Calculated properties

PBEsol run on FeRhCu4 in Amm2, orthorhombic finished: conventional cell volume = 142.3 Å³, number of formula units Z = 2
PBE run on Ba2Ca9Sb6 in P-31m, trigonal finished: unit-cell volume = 597.4 Å³, number of atoms in the cell = 17